DFT results

NaSn(C2O4)F·H2O (space group P-1) was studied in r²SCAN+rVV10, where its Sn 5s orbital occupancy per atom equals 1.7, its centre of gravity of the occupied Sn 5s states with respect to the top of the valence band equals -3.50 eV, its Sn 5p orbital occupancy per atom equals 1.1, its centre of gravity of the occupied Sn 5p states with respect to the top of the valence band equals -3.27 eV, its H 1s orbital occupancy per atom equals 0.4 and its centre of gravity of the occupied H 1s states with respect to the top of the valence band equals -7.29 eV.

NiAuIn2 (space group P-3m1) was studied in r²SCAN+rVV10, where its formation energy from the elements equals -0.21 eV atom⁻¹.

Within strained cells' stresses (r²SCAN+rVV10), Ag2BeGeTe4 (space group I-4) (temperature: 600, bands: hse06, carriers: electrons, doping: 19) is found to have a longitudinal (P-wave) modulus fed into AMSET of 76 GPa.

ordered Hf0.5Zr0.5O2 (space group P-4m2) was studied in r2SCAN meta-GGA, where its coefficient of thermal expansion (CTE) in the a direction at 300 K equals 9.0 ×10⁻⁶ K⁻¹, its αb (300 K) equals 9.0 ×10⁻⁶ K⁻¹ and its linear thermal expansion coefficient along the c axis at 300 K equals 14.6 ×10⁻⁶ K⁻¹.

Sc4GeS3 (space group I4/mmm) was studied in r2SCAN meta-GGA, where its mean Sc Bader volume equals 10.9 Å^3, its mean Ge Bader volume equals 28.8 Å^3 and its mean S Bader volume equals 25.3 Å^3.

Within r²SCAN+SOC, CsK2In3Cl6 (space group C2/m) is found to have a VB spin splitting of 0.00 meV, a valence-band spin-splitting coefficient α of 0.00 eV Å, a conduction-band spin splitting of 0.00 meV and a spin-splitting coefficient α for conduction electrons of 0.00 eV Å.

Ba2GaSbO6 (space group Fm-3m) (at T = 600 K) was studied in r2SCAN meta-GGA, where its cubic anharmonicity of the forces at classical thermal amplitudes as a percentage of the harmonic term equals 23, its Γ_4ph as a percentage of Γ_total for heat-carrying phonons equals 12 and its off-diagonal contribution to lattice thermal conductivity in percent equals 14.

Within rVV10, HfOHI (space group R-3m) is found to have a frequency of the lowest Γ-point optical mode (negative values denote imaginary frequencies) of 50.88 cm⁻¹.

Y2RhGe3 (space group Pmm2) was studied in r2SCAN meta-GGA, where its zz component of the Rh electric-field-gradient tensor in its principal axis system equals 11.0 ×10²¹ V/m² and its EFG asymmetry parameter η at the Rh site equals 0.31.

Within r2SCAN meta-GGA, TlCuMnTeSe2 (space group P21/m) is found to have a Cu atomic magnetic moment μ(Cu) of -0.09 Bohr magnetons, a Mn atomic magnetic moment μ(Mn) of 3.67 Bohr magnetons and a Te atomic magnetic moment μ(Te) of -0.17 Bohr magnetons.

Within HSE06 hybrid DFT, a nearest-neighbor V_Mg–N_O pair in rock salt MgO (remark: N_O–v_Mg can rearrange into a lower defect) is found to have an E_bind for N_O (q = +1) + V_Mg (q = 0) → (N_O-V_Mg) (q = +1) (positive means attraction) of 3.70 eV, an E_bind for N_O (q = +1) + V_Mg (q = -2) → (N_O-V_Mg) (q = -1) (positive means attraction) of 1.49 eV, an E_bind for N_O (q = 0) + V_Mg (q = -2) → (N_O-V_Mg) (q = -2) (positive means attraction) of 0.31 eV and an E_bind for N_O (q = -1) + V_Mg (q = -2) → (N_O-V_Mg) (q = -3) (positive means attraction) of -1.63 eV.

Within r²SCAN+rVV10, K2Sc2SnS6 (space group C2/m) (at T = 600 K) is found to have a lattice contribution to the thermal conductivity parallel to a of 1.8 W m⁻¹ K⁻¹, a lattice contribution to the b-axis thermal conductivity of 1.6 W m⁻¹ K⁻¹ and a lattice thermal conductivity along [001] of 0.90 W m⁻¹ K⁻¹.

Within r²SCAN+U+rVV10, CsMnTiBr6 (space group C2) is found to have a nearest-neighbour bond length d(Ti–Br) of 2.59 Å, a nearest-neighbour bond length d(Mn–Br) of 2.66 Å and a nearest-neighbour bond length d(Cs–Br) of 3.56 Å.

Experiment gives CsFeF3 (6H, P63/mmc) a Curie-Weiss temperature of -85 K. Experiment gives CsFeF3 (P63/mmc) a Curie temperature of 60 K. Within r²SCAN+U, CsFeF3 (space group C2/c) is found to have a magnetic ordering (Curie) temperature of 48 K, a mean-field estimate of the ordering temperature of 78 K, a Curie-Weiss temperature θCW of -67 K, a magnon band width of 14 meV, a stiffness constant D in the magnon dispersion E = Dq² of 66 meV Å² and a micromagnetic exchange stiffness of 0.43 pJ/m.

Within band alignment in G0W0 (on r²SCAN's bands), chalcopyrite LiGaTe2(110) surface (atoms: as cut) is found to have an E_vac − E_VBM at the G0W0 level of 6.19 eV and a surface electron affinity from one-shot GW of 3.24 eV.

Ti3CrRh2 (space group Cmmm) was studied in r2SCAN meta-GGA, where its Im ε_inter at ħω = 3 eV equals 17 and its Im ε_inter at ħω = 5 eV equals 12.

Within r2SCAN meta-GGA, TaMnNi4 (space group F-43m) is found to have a density of states at the Fermi level with spin-orbit coupling of 0.57 per eV per atom and a cohesive energy with SOC of 5.10 eV atom⁻¹.

Y3AlN (space group Cmcm) was studied in r2SCAN meta-GGA, where its N NQCC (absolute value) equals 0.102 MHz and its frequency of the uppermost N NQR line equals 0.081 MHz.

Within GAM, Fe2Rh4SnPb (space group Cmmm) (remark: doubtful: it includes the strain energy of another functional's geometry) is found to have a formation energy from the elements of -0.29 eV atom⁻¹.

Pd3PtGe (space group C2/m) was studied in r2SCAN meta-GGA, where its Im ε_inter at ħω = 3 eV equals 12 and its Im ε_inter at ħω = 5 eV equals 6.1.

Tl2ZnGeTe4 (space group I-42m) was studied in HSE06 hybrid DFT, where its calculated smallest direct band-gap energy Eg,dir equals 0.71 eV, its bandgap calculated with spin–orbit coupling (SOC) equals 0.56 eV and its calculated minimum direct band gap with spin-orbit coupling equals 0.56 eV.

Cd2GeSiAs4 (space group I-4) was studied in SOGGA, where its calculated minimum vertical band gap equals 0.241 eV.

Within r2SCAN meta-GGA, Mg2AgAu2 (space group P4/mbm) is found to have an Ag 4d orbital occupancy per atom of 9.9, a normalized first moment of the occupied Ag 4d projected density of states about EF of -4.55 eV, an Au 5d orbital occupancy per atom of 9.8 and a normalized first moment of the occupied Au 5d projected density of states about EF of -5.03 eV.

ScMo2O6 (space group P21) was studied in r²SCAN+U, where its largest on-site spin moment (sphere-integrated) equals 1.05 Bohr magnetons and its stabilization energy of the best altermagnetic state over the best competing magnetic state equals -8.9 meV per magnetic atom.

RbNiUTe3 (space group P21/m) was studied in r²SCAN+rVV10, where its average volume per atom equals 33.4 A^3/atom.

Within r2SCAN meta-GGA, HgP2 (space group P43212) is found to have a calculated smallest direct band-gap energy Eg,dir of 1.44 eV, a bandgap calculated with spin–orbit coupling (SOC) of 1.35 eV and a calculated minimum direct band gap with spin-orbit coupling of 1.45 eV.

Sr4PbSe5 (space group I4/m) was studied in r²SCAN shifted to the HSE06 gap+SOC, where its ordinary refractive index at 589 nm equals 2.65 and its refractive index along the c axis at 589 nm equals 3.86.

Within r2SCAN meta-GGA, Y4V2Zn3C3 (space group C2/c) is found to have a zz component of the V electric-field-gradient tensor in its principal axis system of 4.12 ×10²¹ V/m², an EFG asymmetry parameter η at the V site of 0.05, a V NQCC (absolute value) of 5.18 MHz and a frequency of the uppermost V NQR line of 1.11 MHz.

Within r2SCAN meta-GGA, a nearest-neighbor F_N–C_N pair in wurtzite GaN (space group P63mc) is found to have a metastable (0/-) thermodynamic transition level above the valence band edge of 2.21 eV.

Within r2SCAN meta-GGA, ordered Sr0.25Ca0.75Mg (space group P4/mmm) is found to have a formation energy from the elements of -0.07 eV atom⁻¹.

Fr6OTe2 (space group P-3m1) was studied in r²SCAN+rVV10, where its ΔE_hull equals 0.0 meV atom⁻¹, its crystal density equals 6.76 g/cm³ and its DFT+SOC formation energy equals -1.205 eV atom⁻¹.

Y2RuAuAl4 (space group Amm2) was studied in r2SCAN meta-GGA, where its perceptual lightness L* equals 77, its a* equals 1, its b* equals 3 and its chroma C* equals 3.